Computed values

| Formula | Space group | Functional | Remark | Result |
|---|---|---|---|---|
| orthorhombic ordered Mg0.5Zn0.5Te | Pmn21 | DFT-PBEsol | - | conventional cell volume (8 atoms) 244.7 Å³ |
| orthorhombic NaClO4 | Cmcm | r²SCAN0 | - | conventional cell volume 311.8 Å³; number of atoms in the cell 24 |
| Ti4Pt4PbSi3 | I-42m | DFT-r2SCAN | - | conventional cell volume (Z = 2) 426.2 Å³; volume per atom 17.76 Å³ |
| trigonal TiZrHfSe6 | P3m1 | HSE06+D3(BJ) | - | conventional cell volume (9 atoms) 203.2 Å³ |
| In3Al2P4As | C2 | DFT-PBEsol | - | conventional cell volume 474.6 Å³; number of formula units Z 2; volume per atom 23.73 Å³ |
| cubic ZnLiSb | F-43m | DFT-r2SCAN | - | conventional cell volume (12 atoms) 255.4 Å³ |
| monoclinic Al3InAsPSb2 | Cm | DFT-PBEsol | - | conventional cell volume 422.5 Å³; number of formula units Z 2 |
| tetragonal Al3Ga2ZnTa2 | P-4m2 | DFT-r2SCAN | - | conventional cell volume (8 atoms) 123.4 Å³; volume per atom 15.42 Å³ |
| Ga3Al3N4As2 | Cm | PET-OMat-S (machine-learned potential) | - | conventional cell volume (24 atoms) 349.2 Å³; volume per atom 14.55 Å³ |
| cubic Cu7BiO12 | Im-3 | DFT-r2SCAN | - | conventional cell volume 384.4 Å³; number of formula units Z 2 |
| alpha-In2CdSe4 | - | r²SCAN+rVV10 | - | conventional cell volume (7 atoms) 200.1 Å³ |
| rhombohedral Al5P4As | R-3m | DFT-r2SCAN | - | conventional cell volume (hexagonal axes) 494.9 Å³; number of formula units Z 3 |
| trigonal GaB2P3 | P3m1 | LAK | - | conventional cell volume (Z = 1) 88.16 Å³ |
| SnHfSi2O8 | Cmm2 | DFT-r2SCAN | - | conventional cell volume (24 atoms) 238.7 Å³ |
| B1 HfN | - | DFT-r2SCAN | doubtful: two programs disagree under PBEsol | conventional cell volume (Z = 4) 91.81 Å³ |
| hexagonal AlGaAg2O4 | P-6m2 | DFT-PBE | - | conventional cell volume 190.9 Å³; number of formula units Z 2 |
| monoclinic CoBiLi2O4 | Cm | PBE+U | - | conventional cell volume (32 atoms) 360.0 Å³ |
| monoclinic NiBa2Sb2 | C2/m | r²SCAN+rVV10 | - | conventional cell volume 643.6 Å³; number of atoms in the cell 20 |
| stannite Cu2ZnGeSe4 | I-42m | HISS | - | conventional cell volume (Z = 2) 348.4 Å³; volume per atom 21.78 Å³ |
| hexagonal InHf2N | P63/mmc | DFT-r2SCAN | - | conventional cell volume 133.6 Å³; number of formula units Z 2; volume per atom 16.70 Å³ |
| Na4AgCl5 | R-3m | DFT-PBEsol | - | conventional cell volume (hexagonal axes, 30 atoms) 646.7 Å³; volume per atom 21.56 Å³ |
| L21 InAu2Ce | - | DFT-r2SCAN | - | conventional cell volume (Z = 4) 360.8 Å³; volume per atom 22.55 Å³ |
| orthorhombic VCdO3 | Pnma | DFT-r2SCAN | - | conventional cell volume 268.4 Å³; number of atoms in the cell 20 |
| ScPdZn | Cmcm | DFT-r2SCAN | - | conventional cell volume (12 atoms) 204.7 Å³ |
| orthorhombic AlGa6N3As4 | Imm2 | N12 | - | conventional cell volume (28 atoms) 474.7 Å³ |
| monoclinic HgCd3Te3S | Cm | DFT-PBEsol | - | conventional cell volume 509.1 Å³; number of formula units Z 2 |
| HfTaN3 | Pnma | DFT-HSE06 | - | conventional cell volume 210.0 Å³; number of atoms in the cell 20 |
| α-NaAlO2 | R-3m | DFT-r2SCAN | - | conventional cell volume (hexagonal axes, 12 atoms) 112.2 Å³ |
| trigonal MoWSeS3 | P3m1 | r²SCAN+rVV10 | - | conventional cell volume 224.4 Å³; number of formula units Z 2; volume per atom 18.70 Å³ |
| tetragonal ZrHfSr2O6 | I4/m | DFT-r2SCAN | - | conventional cell volume 275.3 Å³; number of formula units Z 2 |
| trigonal Cu3W | P-3m1 | DFT-r2SCAN | - | conventional cell volume (Z = 1) 51.84 Å³ |
| InAs | - | PET-OMat-S+D3(BJ) (machine-learned potential) | - | conventional cell volume 228.9 Å³; number of atoms in the cell 8; volume per atom 28.61 Å³ |